DFT results

When Pt$_{3}$Zn$_{8}$ in C2/m is calculated with r²SCAN, the ħω_p is 5.87 eV, the RMS Fermi velocity is 9.06 ×10⁵ m/s, the ρλ is 13.5 ×10⁻¹⁶ Ω m², the minimum plasma frequency is 4.64 eV, the ω$_{p}$,max is 6.46 eV and the figure of merit ρλ along the optimal transport axis is 11.2 ×10⁻¹⁶ Ω m². When Ta$_{2}$W$_{3}$Mo$_{2}$ in R-3m is calculated with r²SCAN, the ħω_p is 6.02 eV, the RMS Fermi velocity is 7.71 ×10⁵ m/s, the ρλ is 11.0 ×10⁻¹⁶ Ω m², the minimum plasma frequency is 5.54 eV, the ω$_{p}$,max is 6.25 eV and the figure of merit ρλ along the optimal transport axis is 10.6 ×10⁻¹⁶ Ω m². We ran r²SCAN on CaCePt4 in F-43m and found that its ħω_p is 3.55 eV, its RMS Fermi velocity is 3.00 ×10⁵ m/s and its ρλ is 13.3 ×10⁻¹⁶ Ω m². When Mg4PtSn3 in P4/mmm is calculated with r²SCAN, the ħω_p is 7.89 eV, the RMS Fermi velocity is 11.7 ×10⁵ m/s, the ρλ is 10.0 ×10⁻¹⁶ Ω m², the minimum plasma frequency is 5.29 eV, the ω$_{p}$,max is 8.91 eV and the figure of merit ρλ along the optimal transport axis is 8.31 ×10⁻¹⁶ Ω m². When La$_{2}$AgSn$_{2}$ in P4/mbm is calculated with r²SCAN, the ħω_p is 3.12 eV, the RMS Fermi velocity is 4.28 ×10⁵ m/s, the ρλ is 23.1 ×10⁻¹⁶ Ω m², the minimum plasma frequency is 2.71 eV, the ω$_{p}$,max is 3.30 eV and the figure of merit ρλ along the optimal transport axis is 21.8 ×10⁻¹⁶ Ω m². We ran r²SCAN on MoRu$_{4}$Ga$_{3}$ in I4/mmm and found that its ħω_p is 3.78 eV, its RMS Fermi velocity is 5.35 ×10⁵ m/s, its ρλ is 19.6 ×10⁻¹⁶ Ω m², its minimum plasma frequency is 2.97 eV, its ω$_{p}$,max is 4.13 eV and its figure of merit ρλ along the optimal transport axis is 17.4 ×10⁻¹⁶ Ω m². When Rb3CuMn2Br9 in P-3m1 is calculated with r2SCAN+U+rVV10, the ħω_p is 1.19 eV, the RMS Fermi velocity is 3.33 ×10⁵ m/s, the ρλ is 125 ×10⁻¹⁶ Ω m², the minimum plasma frequency is 1.02 eV, the ω$_{p}$,max is 1.26 eV and the figure of merit ρλ along the optimal transport axis is 112 ×10⁻¹⁶ Ω m². We ran r²SCAN on La$_{3}$Ni$_{2}$Pt$_{2}$Ge$_{4}$ in Immm and found that its ħω_p is 3.28 eV, its RMS Fermi velocity is 3.30 ×10⁵ m/s, its ρλ is 16.8 ×10⁻¹⁶ Ω m², its minimum plasma frequency is 2.47 eV, its ω$_{p}$,max is 3.82 eV and its figure of merit ρλ along the optimal transport axis is 12.2 ×10⁻¹⁶ Ω m². When AcTcPO in P4/nmm is calculated with r²SCAN, the ħω_p is 3.46 eV, the RMS Fermi velocity is 4.20 ×10⁵ m/s, the ρλ is 17.9 ×10⁻¹⁶ Ω m², the minimum plasma frequency is 0.40 eV, the ω$_{p}$,max is 4.23 eV and the figure of merit ρλ along the optimal transport axis is 12.0 ×10⁻¹⁶ Ω m². When Hf2V3Ir in R-3m is calculated with r²SCAN, the ħω_p is 3.12 eV, the RMS Fermi velocity is 3.95 ×10⁵ m/s, the ρλ is 21.6 ×10⁻¹⁶ Ω m², the minimum plasma frequency is 2.98 eV, the ω$_{p}$,max is 3.38 eV and the figure of merit ρλ along the optimal transport axis is 18.8 ×10⁻¹⁶ Ω m². When LaPtGa in Pnma is calculated with r²SCAN, the ħω_p is 2.98 eV, the RMS Fermi velocity is 3.79 ×10⁵ m/s, the ρλ is 23.4 ×10⁻¹⁶ Ω m², the minimum plasma frequency is 2.69 eV, the ω$_{p}$,max is 3.23 eV and the figure of merit ρλ along the optimal transport axis is 20.3 ×10⁻¹⁶ Ω m². When Ta$_{6}$MoPd in I4/mmm is calculated with r²SCAN, the ħω_p is 4.60 eV, the RMS Fermi velocity is 5.42 ×10⁵ m/s, the ρλ is 13.9 ×10⁻¹⁶ Ω m², the minimum plasma frequency is 3.91 eV, the ω$_{p}$,max is 4.91 eV and the figure of merit ρλ along the optimal transport axis is 12.2 ×10⁻¹⁶ Ω m². When SrPtGa$_{2}$Si in Imm2 is calculated with r²SCAN, the ħω_p is 5.03 eV, the RMS Fermi velocity is 7.66 ×10⁵ m/s, the ρλ is 15.6 ×10⁻¹⁶ Ω m², the minimum plasma frequency is 4.15 eV, the ω$_{p}$,max is 5.51 eV and the figure of merit ρλ along the optimal transport axis is 13.3 ×10⁻¹⁶ Ω m². When Sm$_{2}$RuGe$_{2}$ in C2/m is calculated with r²SCAN, the ħω_p is 1.99 eV, the RMS Fermi velocity is 2.39 ×10⁵ m/s, the ρλ is 33.3 ×10⁻¹⁶ Ω m², the minimum plasma frequency is 1.76 eV, the ω$_{p}$,max is 2.15 eV and the figure of merit ρλ along the optimal transport axis is 27.4 ×10⁻¹⁶ Ω m². When Sc2HfAs3 in I4/mmm is calculated with r²SCAN, the ħω_p is 4.41 eV, the RMS Fermi velocity is 7.72 ×10⁵ m/s, the ρλ is 19.8 ×10⁻¹⁶ Ω m², the minimum plasma frequency is 4.37 eV, the ω$_{p}$,max is 4.43 eV and the figure of merit ρλ along the optimal transport axis is 19.6 ×10⁻¹⁶ Ω m². When Zr$_{2}$AuZn$_{6}$ in P-3m1 is calculated with r²SCAN, the ħω_p is 4.09 eV, the RMS Fermi velocity is 4.38 ×10⁵ m/s, the ρλ is 13.6 ×10⁻¹⁶ Ω m², the minimum plasma frequency is 4.07 eV, the ω$_{p}$,max is 4.11 eV and the figure of merit ρλ along the optimal transport axis is 13.2 ×10⁻¹⁶ Ω m².